crystal & space group & case & functional & computed forbidden gap width at the crystal surface [eV] \\
\hline
Y5Ir2O12(001) surface & #12 & top layer half a plane of Ir, then 2 O & r2SCAN meta-GGA & 0.00 \\
C12H8Ag2FeN8(010) surface & #15 & top layer half a plane of H, then 2 C, 2 N, half a plane of H and 2 C & r2SCAN+rVV10 & 1.79 \\
AgIn5Te8(101) surface & #111 & top layer 2 Te, then 2 In & r2SCAN+rVV10 & 0.61 \\
Ag3BiTe3(10-10) surface & #148 & top layer Ag3BiTe3, then Ag3BiTe3 & r2SCAN+rVV10 & 0.99 \\
MgVO3(101) surface & #63 & top layer MgVO3, then MgVO3 & r2SCAN meta-GGA & 1.42 \\
tetragonal zirconium oxysulfide(100) surface & - & top layer ZrOS, then ZrOS & r2SCAN meta-GGA & 1.19 \\
Al4TiO8(71-1) surface & #12 & top layer Al4TiO8, then Al4TiO8 & r2SCAN meta-GGA & 1.90 \\
AlVO4 & C2/m & (010) surface, ending in AlVO4 over AlVO4 & r2SCAN meta-GGA & 2.08 \\
K2RuCl6 (potassium hexachlororuthenate(IV)) & #12 & (100) slab, top layer Cl, then K & r2SCAN+rVV10 & 0.38 \\
Ba2CaO2F2(101) surface & #139 & top layer half a plane of CaO, then F & r2SCAN meta-GGA & 2.74 \\
Ag2InGaO4(11-20) surface & #164 & top layer Ag2InGaO4, then Ag2InGaO4 & r2SCAN meta-GGA & 0.85 \\
rock salt strontium oxide(110) surface & #225 & top layer half a plane of SrO, then SrO & r2SCAN meta-GGA & 2.86 \\
Sr5Ge2P6(010) surface & #55 & top layer Sr, then P & r2SCAN+rVV10 & 0.27 \\
Ba2TiS4(100) surface & #62 & top layer S (out of BaS), then Ba (out of BaS), Ba, 2 S, S, Ti, Ti, S, 2 S, Ba, BaS, BaS and Ba & r2SCAN+rVV10 & 2.29 \\
BaSi2O4(OH)2·2H2O & P21/c & (010) surface, ending in H (out of O2H) over H, OH, O, H, SiOH, 2 O (out of O2H) and BaO & r2SCAN meta-GGA & 5.52 \\
Li2AlO(BO3) & P21/c & (100) surface, ending in O over Li & r2SCAN meta-GGA & 4.66 \\
CdIn2SiAs4(001) surface & #121 & top layer half a plane of In, then 2 As & r2SCAN+rVV10 & 0.66 \\